FrZnAs (P-6m2, no. 187)
functional: DFT-r2SCAN
calculated band-gap energy: 0.4 eV

InGaO$_3$ (R3c, no. 161)
functional: DFT-HSE06
calculated band-gap energy: 3.4 eV
measured: InGaO3 (β-Ga2O3 type, C2/m): band gap = 3.3 eV (approximate)

Hg3PuS2Cl6 (C2/m)
functional: DFT-HSE06
calculated band-gap energy: 2.1 eV

La4Ru4Si3Ge (I4mm), at 1.5 GPa
functional: DFT-HSE06
calculated band-gap energy: 0.0 eV

Cs$_3$InO$_3$ (P2$_1$/c, no. 14)
functional: DFT-HSE06
calculated band-gap energy: 3.8 eV

Cu (P6/mmm, no. 191)
functional: DFT-r2SCAN
calculated band-gap energy: 0.0 eV
measured: Cu (phase not stated): band gap = 0 eV (a metal, no gap)

La6GeSb2Se3 (C2/m)
functional: r2SCAN+rVV10
calculated band-gap energy: 0.0 eV

LaRh$_2$Ga$_3$ (P6/mmm, no. 191)
functional: DFT-r2SCAN
calculated band-gap energy: 0.0 eV